DFT results

Compound	Symmetry	System	Theory	ΔV/V0 [%]
hexagonal close-packed zinc	-	pressurized to 5 GPa	DFT (PBEsol)	-4.843
rhombohedral sodium azide	R-3m	pressurized to 6 GPa	r2SCAN meta-GGA	-14.21
L10 AuCu	-	pressurized to 9 GPa	DFT (PBEsol)	-4.536
hexagonal beryllium	P63/mmc	pressurized to 10 GPa	DFT (PBEsol)	-6.910
AlB2-type zirconium diboride	P6/mmm	pressurized to 7.5 GPa	DFT (PBEsol)	-2.798
delafossite copper gallium oxide	R-3m	pressurized to 10 GPa	DFT (PBEsol)	-5.468
GeVCSn	R3m	at 4 GPa	rev-vdW-DF2	-5.478
A-lanthana	-	pressurized to 2 GPa	DFT (PBEsol)	-1.636
α-Ti	P63/mmc	at 12 GPa	DFT (PBEsol)	-8.281
smithsonite (ZnCO3)	R-3c	at 2.5 GPa	DFT (PBEsol)	-1.900
rhombohedral cadmium(II) chloride	R-3m	pressurized to 3 GPa	PBE+D3(BJ)	-9.774
β-Sn	I41/amd	at 4 GPa	DFT (PBEsol)	-5.930
hexagonal MgMoN2	P63/mmc	pressurized to 4 GPa	DFT (PBEsol)	-1.465
wurtzite beryllia	P63mc	pressurized to 6 GPa	DFT (PBEsol)	-2.596